{"formula": "P-4m2 AlInAs2(001) [zincblende (100)] on F-43m GaP(100)", "xc": "r²SCAN+rVV10", "W_sep [J/m2]": 0.90, "closest atomic contact across the interface [angstrom]": 2.40, "interface dipole [eV]": -0.24}